First-principles data

r2SCAN+U+rVV10 predicts that Bi2FePdO6 (P1) has a unit-cell volume of 257.0 Å³, a number of formula units Z of 2 and a volume per atom of 12.85 Å³.

PET-MAD-S 1.6 (machine-learned potential) gives palmierite-type K2Mo2O8Pb a unit-cell volume (hexagonal axes, 39 atoms) of 646.3 Å³.

PBE+D3(BJ) predicts that S3TaTeZr (P3m1) has a unit-cell volume (6 atoms) of 127.4 Å³.

DFT (r2SCAN) gives AgHg2O12Sr2V3 (I4_1/acd) a unit-cell volume (160 atoms) of 2258 Å³.

MACE-MPA-0 (machine-learned potential) gives bixbyite indium oxide (Ia-3) a unit-cell volume (80 atoms) of 1092 Å³.

PET-OMat-S (machine-learned potential) gives NbNi2Sc (Pm) a unit-cell volume of 61.41 Å³, a number of formula units Z of 1 and a volume per atom of 15.35 Å³.

DFT (r2SCAN) predicts that Ca2HfO6Zr (R3m) has a unit-cell volume (hexagonal axes) of 417.4 Å³ and a number of atoms in the cell of 30.

r2SCAN+rVV10 predicts that CdGeMg2O4 (Pmm2) has a unit-cell volume of 106.1 Å³, a number of atoms in the cell of 8 and a volume per atom of 13.27 Å³.

PET-OMAD-S (machine-learned potential) gives AuCd (P6_3/mmc) a unit-cell volume (4 atoms) of 86.25 Å³ and a volume per atom of 21.56 Å³.

r2SCAN+rVV10 gives ClSiTe (C2/m) a unit-cell volume of 368.9 Å³ and a number of atoms in the cell of 12.

DFT-PBE predicts that SnC (tin carbide) (P6_3mc) has a unit-cell volume (Z = 8) of 263.1 Å³.

DFT (r2SCAN) gives Li4Sb2Tm3 (P-62m) a unit-cell volume (Z = 1) of 232.8 Å³.